Simulation summary

Compound  Symmetry  Functional  Remark  Result
PbS  Pm-3m  r2SCAN with spin–orbit coupling  The undoped crystal's own electrons and holes change the coefficient by 10 μV/K or more up to 10²¹ per cm³ at 300 K, up to 10²¹ at 600 K and up to 10²¹ at 900 K, and the second set's often at heavier doping and lower temperature too. Those values hang on the overlap, and on giving electrons and holes the same relaxation time. r2SCAN can close a real gap. HSE06 gives these bands no gap  undoped conductivity σ divided by scattering time τ at 300 K 130 ×10¹⁸ per Ω m s; undoped conductivity σ divided by scattering time τ at 600 K 140 ×10¹⁸ per Ω m s; undoped conductivity σ divided by scattering time τ at 900 K 140 ×10¹⁸ per Ω m s
zirconium tin telluride ZrSnTe4  Cmc21, orthorhombic  r2SCAN with spin–orbit coupling  The undoped crystal's own electrons and holes change the coefficient by 10 μV/K or more up to 10¹⁹ per cm³ at 600 K and up to 10²⁰ at 900 K, and the second set's often at heavier doping and lower temperature too. Those values hang on the gap, and on giving electrons and holes the same relaxation time. r2SCAN usually makes a gap too narrow. HSE06 gives these bands a gap of 0.50 eV  undoped conductivity σ along lattice vector c divided by scattering time τ at 300 K 0.0099 ×10¹⁸ per Ω m s; undoped conductivity σ along lattice vector c divided by scattering time τ at 600 K 0.37 ×10¹⁸ per Ω m s; undoped conductivity σ along lattice vector c divided by scattering time τ at 900 K 1.5 ×10¹⁸ per Ω m s
copper tantalum sulfide CuTaS3  Pnma, orthorhombic  r2SCAN with spin–orbit coupling  The undoped crystal's own electrons and holes change the coefficient by 10 μV/K or more up to 10¹⁹ per cm³ at 600 K and up to 10²⁰ at 900 K, and the second set's often at heavier doping and lower temperature too. Those values, of which some even have their sign reversed, hang on the gap, and on giving electrons and holes the same relaxation time. r2SCAN usually makes a gap too narrow  undoped conductivity σ along lattice vector c divided by scattering time τ at 300 K 5.3e-06 ×10¹⁸ per Ω m s; undoped conductivity σ along lattice vector c divided by scattering time τ at 600 K 0.0046 ×10¹⁸ per Ω m s; undoped conductivity σ along lattice vector c divided by scattering time τ at 900 K 0.053 ×10¹⁸ per Ω m s